Computed values

## monoclinic Cu2Fe(CN)4 [C2/m]
DFT (r2SCAN) results
conventional cell volume: 326.3 Å³
number of atoms in the cell: 22